DFT results

- ordered GeTe$_{0.5}$Se$_{0.5}$ (space group R3m), absolute temperature 600 K: r²SCAN+rVV10 κ$_{L}$ 1.4 W m-1 K-1, lattice thermal conductivity κ$_{l}$ in the absence of isotopic disorder 1.4 W m-1 K-1, polycrystalline lattice thermal conductivity (100 nm grain size) 1.2 W m-1 K-1, lattice thermal diffusivity α$_{L}$ 0.89 mm²/s, isochoric heat capacity per unit volume 1.53 MJ/(m³ K), heat-capacity-weighted phonon–phonon linewidth in per cent of frequency 4.2